Simulation summary

We ran hybrid DFT (HSE06) on K₂MoOF₅ [I4mm, #107] (remark: doubtful: two programs disagree under PBEsol) and found that its cell volume is 318.8 Å³ and its number of atoms in the cell is 18.